Calculated properties

Within r2SCAN+U, tetragonal Ca2LaTi2O7 [#139] is found to have a Bader partial charge averaged over Ca sites of 1.59 e, a Bader partial charge averaged over La sites of 2.14 e, a Bader partial charge averaged over Ti sites of 2.21 e and a Bader partial charge averaged over O sites of -1.39 e. Y2Cu5Ga3 [Ibam] was studied in DFT (r2SCAN), where its Bader partial charge averaged over Y sites equals 1.75 e, its Bader partial charge averaged over Cu sites equals -0.53 e and its Bader partial charge averaged over Ga sites equals -0.29 e. Within DFT (r2SCAN), monoclinic Ba2Ce3O8 [#12] is found to have a Bader partial charge averaged over Ba sites of 1.61 e, a Bader partial charge averaged over Ce sites of 2.31 e and a Bader partial charge averaged over O sites of -1.27 e. Within DFT (r2SCAN), tetragonal Pt9Ga2Sb [#123] is found to have a Bader partial charge averaged over Pt sites of -0.34 e, a Bader partial charge averaged over Ga sites of 0.99 e and a Bader partial charge averaged over Sb sites of 1.10 e. Within DFT (r2SCAN), monoclinic SrAlF5 [#15] is found to have a Bader partial charge averaged over Sr sites of 1.75 e, a Bader partial charge averaged over Al sites of 2.64 e and a Bader partial charge averaged over F sites of -0.88 e. Within r2SCAN+rVV10, Na3La2NpSe6 [C2/m] is found to have a Bader partial charge averaged over Na sites of 0.86 e, a Bader partial charge averaged over La sites of 1.83 e, a Bader partial charge averaged over Np sites of 1.80 e and a Bader partial charge averaged over Se sites of -1.34 e. Within DFT (r2SCAN), CrCoH [Pmma] is found to have a Bader partial charge averaged over Cr sites of 0.81 e, a Bader partial charge averaged over Co sites of -0.32 e and a Bader partial charge averaged over H sites of -0.48 e. trigonal BaHgZnF6 [#149] was studied in DFT (r2SCAN), where its Bader partial charge averaged over Ba sites equals 1.76 e, its Bader partial charge averaged over Hg sites equals 1.31 e, its Bader partial charge averaged over Zn sites equals 1.51 e and its Bader partial charge averaged over F sites equals -0.76 e. trigonal C6H18ClN3O7S [#159] was studied in r2SCAN+rVV10, where its Bader partial charge averaged over C sites equals 0.43 e, its Bader partial charge averaged over H sites equals 0.38 e, its Bader partial charge averaged over O sites equals -1.32 e, its Bader partial charge averaged over N sites equals -1.17 e, its Bader partial charge averaged over S sites equals 4.05 e and its Bader partial charge averaged over Cl sites equals -0.75 e. Fe2AlCl8 [C2/m] was studied in r2SCAN+U+rVV10, where its Bader partial charge averaged over Fe sites equals 1.49 e, its Bader partial charge averaged over Al sites equals 2.46 e and its Bader partial charge averaged over Cl sites equals -0.68 e. Within DFT (r2SCAN), tetragonal Na5Sr3 [#123] is found to have a Bader partial charge averaged over Sr sites of -0.21 e. Within r2SCAN+rVV10, C6H2N6O2 [P21/c] is found to have a Bader partial charge averaged over C sites of 0.72 e, a Bader partial charge averaged over H sites of 0.54 e, a Bader partial charge averaged over O sites of -1.16 e and a Bader partial charge averaged over N sites of -0.52 e. monoclinic BaLa4Mn5O15 [#12] was studied in r2SCAN+U, where its Bader partial charge averaged over Ba sites equals 1.57 e, its Bader partial charge averaged over La sites equals 2.17 e, its Bader partial charge averaged over Mn sites equals 1.84 e and its Bader partial charge averaged over O sites equals -1.30 e. orthorhombic RbTlF4 [#57] was studied in DFT (r2SCAN), where its Bader partial charge averaged over Rb sites equals 0.92 e, its Bader partial charge averaged over Tl sites equals 1.93 e and its Bader partial charge averaged over F sites equals -0.71 e. Within DFT (r2SCAN), La2AgSi3 [Imm2] is found to have a Bader partial charge averaged over La sites of 1.48 e, a Bader partial charge averaged over Ag sites of -0.76 e and a Bader partial charge averaged over Si sites of -0.73 e. Within DFT (r2SCAN), CaAg2Zn [Cmcm] is found to have a Bader partial charge averaged over Ca sites of 1.42 e, a Bader partial charge averaged over Ag sites of -0.63 e and a Bader partial charge averaged over Zn sites of -0.16 e.